Q: What does PET-MAD-S 1.6 (machine-learned potential) give for CsHO in Cmc21?
A: The unit cell volume (Z = 4) is 220.2 Å³.

Q: What does AM05 give for molybdenum (Mo)?
A: The unit cell volume is 30.46 Å³, the number of atoms in the cell is 2 and the volume per atom is 15.23 Å³.

Q: What does DFT (r2SCAN) give for α-Ta5Si3 in I4/mcm?
A: The unit cell volume is 505.3 Å³, the number of formula units Z is 4 and the volume per atom is 15.79 Å³.

Task: estimate the DFT (r2SCAN) result for LaLu15Zr16O56 in #5.
Answer: unit cell volume (Z = 2) 2784 Å³

Task: estimate the DFT (PBE) result for hexagonal titanium diboride.
Answer: unit cell volume 25.64 Å³ and number of formula units Z 1

Q: What does SevenNet-0+D3(BJ) (machine-learned potential) give for B-vanadium pentoxide in #15?
A: The unit cell volume is 291.0 Å³, the number of formula units Z is 4 and the volume per atom is 10.39 Å³.

Q: What does MACE-MPA-0 (machine-learned potential) give for Mg3Zn3S2Se3Te in #6?
A: The unit cell volume is 302.3 Å³ and the number of atoms in the cell is 12.

Q: What does DFT (r2SCAN) give for Ti4Au4N3 in #187?
A: The unit cell volume is 288.6 Å³ and the number of formula units Z is 2.

Q: What does DFT (PBE) give for Cd3HgZn4Se8 in #160?
A: The unit cell volume (hexagonal axes) is 1279 Å³ and the number of formula units Z is 3.

Task: estimate the DFT (r2SCAN) result for CaHfNi2 in #123.
Answer: unit cell volume 71.56 Å³, number of formula units Z 1 and volume per atom 17.89 Å³

Task: estimate the DFT (PBEsol) result for GeSc2S2Te2 in I-4m2.
Answer: unit cell volume (14 atoms) 331.2 Å³ and volume per atom 23.65 Å³

Task: estimate the DFT (r2SCAN) result for Au4In2Sn3BiSb2 in I-42m.
Answer: unit cell volume (Z = 2) 618.1 Å³

Task: estimate the DFT (r2SCAN) result for ZnBeS2 in Pmc21.
Answer: unit cell volume 135.0 Å³ and number of formula units Z 2

Task: estimate the DFT (PBEsol) result for CuAt in #216.
Answer: unit cell volume (8 atoms) 233.4 Å³ and volume per atom 29.17 Å³

Q: What does DFT (r2SCAN) give for Li3NdMg2Pt3 in #38?
A: The unit cell volume is 320.2 Å³ and the number of formula units Z is 2.

Task: estimate the DFT-LDA result for Cu5Ga in #65.
Answer: unit cell volume 138.7 Å³ and number of atoms in the cell 12

Task: estimate the DFT (r2SCAN) result for Ca2GdO2(BO3) in #12.
Answer: unit cell volume 478.8 Å³, number of formula units Z 4 and volume per atom 13.30 Å³

Q: What does revPBE give for selenium (Se) in #12?
A: The unit cell volume (6 atoms) is 143.1 Å³ and the volume per atom is 23.85 Å³.

Task: estimate the r²SCAN+rVV10 result for Nb12Sb7Te21 in R3m.
Answer: unit cell volume (hexagonal axes) 2878 Å³ and number of formula units Z 3

Q: What does DFT (PBEsol) give for ordered CoNiSi0.5Ge0.5 in #156?
A: The unit cell volume (6 atoms) is 65.05 Å³ and the volume per atom is 10.84 Å³.

Q: What does DFT (r2SCAN) give for NbMnNi2 in #225?
A: The unit cell volume is 214.6 Å³ and the number of atoms in the cell is 16.

Q: What does DFT (r2SCAN) give for Hg2Zn8S2Te5Se3 in #5?
A: The unit cell volume is 1043 Å³ and the number of formula units Z is 2.

Q: What does DFT (r2SCAN) give for Na2HPO4 in P21/c?
A: The unit cell volume is 361.0 Å³ and the number of atoms in the cell is 32.

Q: What does DFT (PBEsol) give for MgPt2In in #63?
A: The unit cell volume is 262.3 Å³ and the number of formula units Z is 4.